Computed values

* MoWS3Te in R3m, no. 160, I at the Te position, substituted fraction x = 1/4: HSE06+D3(BJ) calculated widest band gap in the vicinity of the Fermi level 0.728 eV, calculated highest occupied to lowest unoccupied eigenvalue gap 0.000 eV